r2SCAN gives orthorhombic Hf2Zn2In (space group Cmmm) a cell volume V (Z = 2) of 183.3 Å³ and a volume per atom of 18.33 Å³.
SOGGA predicts that cubic Nb6RhGa (space group Pm-3) has a cell volume V of 132.3 Å³ and a number of formula units Z of 1.
GAM predicts that cubic FeCoPt6 (space group Fm-3m) has a cell volume V (Z = 4) of 480.7 Å³.
MACE-MPA-0 (machine-learned potential) predicts that monoclinic SiO2 (silica) (space group Cc) has a cell volume V of 379.9 Å³ and a number of formula units Z of 8.
r2SCAN gives cubic Na3Pt4Ge4 (space group I-43m) a cell volume V of 445.1 Å³, a number of formula units Z of 2 and a volume per atom of 20.23 Å³.
r2SCAN predicts that cubic CsMnCr(CN)6 (space group F-43m) has a cell volume V (60 atoms) of 1258 Å³.
rVV10 predicts that rhombohedral SnS2 (tin disulfide) (space group R-3m) has a cell volume V (hexagonal axes) of 637.7 Å³, a number of formula units Z of 9 and a volume per atom of 23.62 Å³.
r2SCAN gives monoclinic NaHfI5 (space group C2) a cell volume V of 1158 Å³, a number of formula units Z of 4 and a volume per atom of 41.36 Å³.
HSE06 predicts that Cu2ZnSiTe3S (space group P1) has a cell volume V of 196.6 Å³ and a number of atoms in the cell of 8.
SevenNet-l3i5 (machine-learned potential) gives rhombohedral Y5P4Sb (space group R-3m) a cell volume V (hexagonal axes) of 726.9 Å³ and a number of formula units Z of 3.
LDA predicts that YAlO3 (space group R-3c) has a cell volume V (hexagonal axes, 30 atoms) of 293.9 Å³.
vdW-DF2 predicts that orthorhombic Ta4PdPt5 (space group Amm2) has a cell volume V (Z = 2) of 355.2 Å³.
SCAN predicts that cubic Mg6NiO8 (space group Fm-3m) has a cell volume V of 570.1 Å³, a number of formula units Z of 4 and a volume per atom of 9.502 Å³.
r2SCAN+U gives tetragonal CoAsO4 (space group I4_1md) a cell volume V (Z = 4) of 214.6 Å³.
r2SCAN+rVV10 gives rhombohedral Na2Y2Hg3 (space group R-3m) a cell volume V (hexagonal axes) of 524.8 Å³ and a number of atoms in the cell of 21.
mBEEF gives hexagonal Ti2Se (space group P6_3/mmc) a cell volume V (6 atoms) of 104.0 Å³.
PBEsol gives Ba2SrCaTe4 (space group P2/m) a cell volume V of 302.2 Å³ and a number of atoms in the cell of 8.
r2SCAN predicts that monoclinic Sn2Zn4SSe5 (space group Cm) has a cell volume V of 614.6 Å³, a number of formula units Z of 2 and a volume per atom of 25.61 Å³.
r2SCAN predicts that orthorhombic YNiSi3 (space group Cmmm) has a cell volume V of 325.0 Å³ and a number of atoms in the cell of 20.
PBEsol gives tetragonal LaCu2P2 (space group P4/nmm) a cell volume V (10 atoms) of 161.8 Å³ and a volume per atom of 16.18 Å³.
HSE06 gives monoclinic Sc4HfZrN4 (space group C2/m) a cell volume V (20 atoms) of 279.2 Å³.
PBEsol predicts that Sc2V3Cu (space group R-3m) has a cell volume V (hexagonal axes, 18 atoms) of 282.2 Å³.
PET-OMAD-S (machine-learned potential) predicts that cubic AlSb (aluminum antimonide) (space group F-43m) has a cell volume V (Z = 4) of 233.2 Å³ and a volume per atom of 29.15 Å³.
B3LYP gives MgCd15Se16 (space group Im-3m) a cell volume V (64 atoms) of 1542 Å³.